Sr2CoMnO5 (P4/mmm) was studied in DFT (PBE), where its net magnetisation per formula unit equals 5.66 μB. YMn₂C₂ (#139) was studied in LDA+SOC (remark: another spin order may be lower), where its net magnetic moment equals 0.55 μB per formula unit. BiAu3I6 (P312) was studied in r²SCAN+rVV10, where its magnetic moment per formula unit equals 0.00 μB. Ba2Sc2Se5 (Cmcm) was studied in DFT (r2SCAN), where its total spin moment per formula unit equals 0.00 μB. Ti2Pt3Ag (P4/mmm) was studied in DFT (r2SCAN) (remark: the magnetic order is undecided), where its magnetic moment equals 0.00 μB/formula unit. Within r²SCAN+U, Ni<sub>2</sub>InAlO<sub>5</sub> (P-1) (remark: the magnetic order is undecided) is found to have a magnetic moment of 2.00 μB per formula unit. Within DFT (r2SCAN), TbMgPd (P-62m) (remark: 4f moments left out) is found to have a total magnetic moment of 0.00 μB/formula unit. Within DFT (PBEsol), CdSm<sub>2</sub>Y (P4mm) (remark: another spin order may be lower) is found to have a total spin moment per formula unit of 13.53 μB. KNbB2O6 (Pna21) was studied in r²SCAN+rVV10, where its total spin moment per formula unit equals 0.00 μB. Within DFT (r2SCAN), α-chromium phosphate is found to have a total magnetic moment of 0.00 μB per formula unit. (ClO2)RhF5 (P21/c) was studied in r²SCAN+rVV10, where its net moment equals 1.00 μB/formula unit. Ru2FePb (Fm-3m) was studied in DFT-LDA (remark: another spin order may be lower), where its total magnetic moment equals 4.06 μB per formula unit.